First-principles data

According to r²SCAN, Y2Pd12Ga7 (P-3) has a 4d-projected local density of states at the Fermi level per eV per yttrium atom of 0.94, a 4d-projected local density of states at the Fermi level per eV per palladium atom of 0.26, a 4s-projected local density of states at the Fermi level per eV per gallium atom of 0.070 and a 4p-projected local density of states at the Fermi level per eV per gallium atom of 0.42.

According to r²SCAN, Pt9In2Ga (P4/mmm) has a 5d-projected local density of states at the Fermi level per eV per platinum atom of 0.82, a 5s-projected local density of states at the Fermi level per eV per indium atom of 0.17, a 5p-projected local density of states at the Fermi level per eV per indium atom of 0.10, a 4s-projected local density of states at the Fermi level per eV per gallium atom of 0.13 and a 4p-projected local density of states at the Fermi level per eV per gallium atom of 0.12.

At the r²SCAN level, Na6Au2O (Fm-3m) shows a 5d-projected local density of states at the Fermi level per eV per gold atom of 0.014 and a 2p-projected local density of states at the Fermi level per eV per oxygen atom of 0.10.

At the r²SCAN level, Ti5PtZn4 (P4/mmm) shows a 3d-projected local density of states at the Fermi level per eV per titanium atom of 0.75, a 5d-projected local density of states at the Fermi level per eV per platinum atom of 0.30 and a 3d-projected local density of states at the Fermi level per eV per zinc atom of 0.009.